Sc6FeAg2 (Amm2) by MACE-MPA-0 (machine-learned potential) (remark: doubtful) -> cell volume V 376.6 Å³, number of formula units Z 2
hexagonal UPd2Sn3 (P6/mmm) by PET-OMat-S (machine-learned potential) (remark: not the ground state) -> unit-cell volume 136.3 Å³, number of atoms in the cell 6, volume per atom 22.72 Å³